First-principles data

ScPtAs [F-43m]
functional: DFT (r2SCAN)
volume of the unit cell: 231.2 Å³
number of formula units Z: 4

BeZn3S4 [I-42m]
functional: PET-OMAD-S (machine-learned potential)
volume of the conventional unit cell (16 atoms): 284.9 Å³